Mg4NF5 in #12 | HSE06 | ε∞ 2.31 | index of refraction 1.52 | birefringence Δn 0.049 | reflectance R (hν < Eg) 0.043 | electronic polarisability 8.15 Å³ per formula unit
AgLaBr4 in #12 | r2SCAN+rVV10 | electric field gradient Vzz at Ag 3.57 ×10²¹ V/m² | EFG asymmetry (Ag) 0.71 | electric field gradient Vzz at La -7.23 ×10²¹ V/m² | EFG asymmetry (La) 0.75 | magnitude of CQ(La) 36.0 MHz | highest zero-field quadrupole resonance frequency of the La nuclei 7.25 MHz
ThAgRbSe3 in #63 | r2SCAN+rVV10 | average Bader charge of Rb 0.82 e | average Bader charge of Ag 0.14 e | average Bader charge of Th 2.22 e | average Bader charge of Se -1.06 e
MnSr2N3 in #64 | r2SCAN | bulk modulus B0 97 GPa
tungsten carbide (11-20) grown on calcium metaantimonate (10-11) | r2SCAN+rVV10 (remark: this method failed a lab check: work of separation) | ideal work of separation (W_sep) 2.53 J m⁻²
Pm-3m TbMg(100) on R-3m CuRhO2(01-12) | r2SCAN+rVV10 | shortest interatomic distance across the interface 2.15 Å | interface dipole potential step ΔV -1.43 eV
kyanite (Al2SiO5), holes | r2SCAN + SOC | S (300 K, doping 1e+18 cm⁻³) 679 μV/K | S (300 K, doping 1e+19 cm⁻³) 481 μV/K | S (300 K, doping 1e+20 cm⁻³) 285 μV/K | S (300 K, doping 1e+21 cm⁻³) 107 μV/K
SnZrO4 in #7 | PET-OMat-S (machine-learned potential) | frequency of the lowest Γ-point optical mode (negative values denote imaginary frequencies) 130.6 cm^-1
In5N2PSb2 in #8 | HSE03 | V/N 23.8 Å³ per atom
TiB on Ga2AsSb(110) | r2SCAN | interfacial energy γ 1.36 J m⁻²
tetragonal yttrium oxyfluoride, F_O–O_F double antisite, charge: 0 | r2SCAN | total energy change on exchanging the positions of two nearby atoms 0.29 eV
(40-1)-oriented BaTe2F10 surface in #15, terminated by F (out of 3 F), with TeF (out of TeF2), F (out of TeF2), 2 F (out of 3 F) and Ba beneath | r2SCAN+rVV10 | surface energy σ 0.30 J m⁻²